According to r²SCAN+D3(BJ)-ATM, the barium scandium silver telluride BaScAgTe3 (#63) has a unit cell volume (Z = 4) of 729.2 Å³.
At the MACE-MPA-0 (machine-learned potential) level, ordered In0.25Al0.75Sb0.25As0.75 (#160) shows a volume of the unit cell (hexagonal axes, 48 atoms) of 1252 Å³.
According to vdW-DF3-opt2, the rubidium rhodium selenide RbRhSe2 (#166) has a unit-cell volume (hexagonal axes, Z = 3) of 285.8 Å³.
According to DFT (r2SCAN), Sc5Se4S (#87) has a unit cell volume of 398.0 Å³, a number of formula units Z of 2 and a volume per atom of 19.90 Å³.
At the PET-MAD-S 1.6 (machine-learned potential) level, NbSiAs (P4/nmm) shows a unit cell volume of 97.49 Å³, a number of formula units Z of 2 and a volume per atom of 16.25 Å³.
At the r²SCAN+rVV10 level, the molybdenum carbide Mo2C (#140) shows a unit-cell volume (Z = 4) of 139.8 Å³.
According to optB88-vdW, intermetallic LiPd2In (#225) has a unit cell volume (16 atoms) of 259.7 Å³.
According to DFT (r2SCAN), WGeSi (#65) has a volume of the unit cell of 170.8 Å³, a number of atoms in the cell of 12 and a volume per atom of 14.23 Å³.